crystal	space group	functional	unit cell volume (4 atoms) [Å³]
WAl3	No. 123	WC	62.66